- ZrNb2AlB8 (P6/mmm): r2SCAN meta-GGA interband ε2 (0.5 eV) 54, interband ε2 (0.75 eV) 31, interband ε2 (1 eV) 24, interband ε2 (1.25 eV) 28, interband ε2 (1.5 eV) 24, interband ε2 (2 eV) 25
- Ba₂CuPd₆Sb (C2/m): r2SCAN meta-GGA absorption of a small sphere in water (400 to 700 nm) 18 μm²/μm³, absorption of a small sphere in water (700 to 1350 nm) 5.7 μm²/μm³
- Au₆Cu₂Mg (C2/m): r2SCAN meta-GGA mean Bader charge (Mg) 1.64 e, mean Bader charge (Cu) 0.30 e, mean Bader charge (Au) -0.37 e
- CoSn (P213), (201) surface, no spin: DFT (PBEsol) surface energy 1.35 J/m2